At the HSE06 level, Zr2PbCaO6 (Imm2) shows a volume of the unit cell (20 atoms) of 270.8 Å³. At the vdW-DF3-opt1 level, ZrAg2Cl6 (R-3) shows a volume of the unit cell (hexagonal axes) of 634.4 Å³ and a number of formula units Z of 3. According to r2SCAN, Ti2BiSb3 (Fmm2) has a volume of the unit cell (Z = 4) of 535.4 Å³. According to PBEsol, Al3In4P5As2 (R3m) has a conventional cell volume (hexagonal axes, Z = 3) of 1004 Å³. According to PBEsol, LiNO2 (Imm2) has a volume of the unit cell (Z = 2) of 81.02 Å³. At the r2SCAN level, YLiGe (P-62m) shows a conventional cell volume of 184.1 Å³, a number of atoms in the cell of 9 and a volume per atom of 20.46 Å³. According to PBEsol, ordered Cd0.5Hg0.5Se (I-42d) has a volume of the conventional unit cell (16 atoms) of 458.1 Å³. According to r2SCAN, WBO4 (I4_1/amd) has a cell volume V of 212.4 Å³ and a number of formula units Z of 4. According to r2SCAN, PbSrGe2O6 (Fm-3m) has a cell volume of 448.7 Å³ and a number of atoms in the cell of 40. At the r2SCAN+D4 level, Ba4As2HBr (R-3m) shows a unit cell volume (hexagonal axes, Z = 3) of 847.0 Å³ and a volume per atom of 35.29 Å³. At the PBEsol level, AlIn2P2Sb (Imm2) shows a cell volume V of 315.8 Å³, a number of formula units Z of 2 and a volume per atom of 26.32 Å³. According to PET-OMat-S (machine-learned potential), PdTi2N (R-3m) has a unit-cell volume (hexagonal axes) of 154.7 Å³ and a number of formula units Z of 3. According to PW91, Zr4InAlC2 (P-6m2) has a cell volume of 142.9 Å³ and a number of atoms in the cell of 8. According to r2SCAN+D4, Mg2Zn3Te5 (I-4m2) has a conventional cell volume (20 atoms) of 604.9 Å³ and a volume per atom of 30.24 Å³. According to PBE, Ni2KAs4 (I4/mmm) has a unit cell volume (Z = 2) of 300.6 Å³. At the r2SCAN level, LaPd2Ga3 (P6/mmm) shows a volume of the conventional unit cell of 110.0 Å³ and a number of formula units Z of 1. According to r2SCAN+SOC, TiRuCN (Amm2) has a unit cell volume (Z = 4) of 158.1 Å³. At the r2SCAN+rVV10 level, Bi4SbS7 (Cm) shows a volume of the conventional unit cell (24 atoms) of 609.6 Å³. At the r2SCAN level, TaYB4 (P6/mmm) shows a conventional cell volume (Z = 1) of 61.98 Å³ and a volume per atom of 10.33 Å³. At the PBE level, copper hydride (CuH) (P6_3mc) shows a unit cell volume (Z = 2) of 31.87 Å³. At the PBEsol level, MoPd8 (I4/mmm) shows a unit cell volume (Z = 2) of 261.5 Å³. According to PBEsol, CrLiCs2F6 (P-3m1) has a volume of the unit cell (Z = 1) of 166.7 Å³. At the r2SCAN level, In2GaAlO6 (R3) shows a volume of the conventional unit cell (hexagonal axes) of 325.0 Å³, a number of formula units Z of 3 and a volume per atom of 10.83 Å³. According to PET-OMat-S+D3(BJ) (machine-learned potential), CuLi4NBrCl (Imm2) has a unit cell volume (16 atoms) of 247.5 Å³ and a volume per atom of 15.47 Å³.